Calculated properties

compound	space group	theory	remark	result
B33 ZrNi	Cmcm	EAM (force field)	doubtful: it relaxed to a cell whose proportions differ from the given one's by over 8%	volume of the conventional unit cell (Z = 4) 126.7 Å³; volume per atom 15.84 Å³
Cd₁₆CrMg₈Se₃₂Zn₇	C2, No. 5	r2SCAN+rVV10	-	cell volume (Z = 2) 3359 Å³; volume per atom 26.24 Å³
Al4PN2Sb	Pm	HSE06	-	unit cell volume 124.5 Å³; number of atoms in the cell 8
KLaO₅Te	Pnma, No. 62	r2SCAN	-	volume of the unit cell 561.3 Å³; number of formula units Z 4
Co₂Mo₃Pt₃	Pmm2, No. 25	PBEsol	-	conventional cell volume (8 atoms) 112.1 Å³
N₁₂Ti₇V₆	R3̄, No. 148	r2SCAN	-	cell volume V (hexagonal axes, Z = 3) 709.5 Å³
RuPt	P4/mmm	BEEF-vdW	-	cell volume 29.68 Å³; number of atoms in the cell 2
GaIn₂N₅Y₂	C2/m, No. 12	SevenNet-0+D3(BJ) (machine-learned potential)	-	unit cell volume (20 atoms) 254.7 Å³; volume per atom 12.74 Å³
CoFe₅Rh₂	P4₂/mmc, No. 131	PBEsol	-	cell volume V (Z = 2) 193.8 Å³
magnesite (MgCO3)	R-3c	PBEsol+U	-	unit cell volume (hexagonal axes, 30 atoms) 278.5 Å³
F₇Fr₂Re	C2/c, No. 15	r2SCAN	-	cell volume V (40 atoms) 780.8 Å³
AsGa₄Sb₃	Fmm2, No. 42	r2SCAN	-	cell volume V 871.1 Å³; number of formula units Z 4